Formula	Symmetry	Functional	Result
Sn2ZnAu2	P2_1/m, no. 11	r2SCAN meta-GGA	Au 5d partial density of states at the Fermi level per eV per Au atom 0.087; Zn 3d partial density of states at the Fermi level per eV per Zn atom 0.006; Sn 5s partial density of states at the Fermi level per eV per Sn atom 0.088; Sn 5p partial density of states at the Fermi level per eV per Sn atom 0.44
NiPa2Si3	Pmm2, no. 25	r2SCAN meta-GGA	Pa 6d partial density of states at the Fermi level per eV per Pa atom 0.62; Pa 5f partial density of states at the Fermi level per eV per Pa atom 1.89; Ni 3d partial density of states at the Fermi level per eV per Ni atom 0.39; Si 3p partial density of states at the Fermi level per eV per Si atom 0.17
V2Fe4GeSi	P4/mmm	r2SCAN meta-GGA	V 3d partial density of states at the Fermi level per eV per V atom 0.41; Fe 3d partial density of states at the Fermi level per eV per Fe atom 0.38; Ge 4s partial density of states at the Fermi level per eV per Ge atom 0.009; Ge 4p partial density of states at the Fermi level per eV per Ge atom 0.10; Si 3p partial density of states at the Fermi level per eV per Si atom 0.11
Ru3Nb2Mg	P4/mmm, no. 123	r2SCAN meta-GGA	Nb 4d partial density of states at the Fermi level per eV per Nb atom 0.31; Ru 4d partial density of states at the Fermi level per eV per Ru atom 0.25
ZrTa3V8	P3m1	r2SCAN meta-GGA	Zr 4d partial density of states at the Fermi level per eV per Zr atom 0.71; Ta 5d partial density of states at the Fermi level per eV per Ta atom 0.68; V 3d partial density of states at the Fermi level per eV per V atom 1.07
La3Co2Zn4	C2/m	r2SCAN meta-GGA	La 5d partial density of states at the Fermi level per eV per La atom 0.68; La 4f partial density of states at the Fermi level per eV per La atom 0.095; Co 3d partial density of states at the Fermi level per eV per Co atom 0.59; Zn 3d partial density of states at the Fermi level per eV per Zn atom 0.009
AlNb2Ta3	Cmmm, no. 65	r2SCAN meta-GGA	Ta 5d partial density of states at the Fermi level per eV per Ta atom 0.83; Nb 4d partial density of states at the Fermi level per eV per Nb atom 0.77; Al 3p partial density of states at the Fermi level per eV per Al atom 0.29
CrNiSe4	P2/m, no. 10	r2SCAN+rVV10	Ni 3d partial density of states at the Fermi level per eV per Ni atom 0.18; Cr 3d partial density of states at the Fermi level per eV per Cr atom 0.27; Se 4p partial density of states at the Fermi level per eV per Se atom 0.45